At the r2SCAN+SOC level, Nb2Mo [P4/mmm, No. 123] shows a density of states N(E) averaged over approximately E_F ± 0.4 eV of 0.936 states/eV per atom.

At the LDA level, LaNi2Al3 [P6/mmm, No. 191] shows a density of states N(E) averaged over approximately E_F ± 0.4 eV of 0.634 states/eV per atom.

At the v2-sregTM level, CaNi4O8 [R-3m, No. 166] (-1.5% uniaxial strain along [0001], other dimensions held) shows a density of states N(E) averaged over approximately E_F ± 0.4 eV of 0.433 states/eV per atom, a spin polarisation of the electronic states near the Fermi level of 26.52 % and a maximum spin magnetic moment on a single atom of 1.530 Bohr magnetons.

At the GGA-PBEsol level, AgPtCu2 [P2/m, No. 10] (1 + 1 superlattice) shows a density of states N(E) averaged over approximately E_F ± 0.4 eV of 0.378 states/eV per atom.